Ga3ZnGe4 [Imm2] / DFT-PBEsol / volume of the conventional unit cell 289.0 Å³ / number of formula units Z 2 / volume per atom 18.06 Å³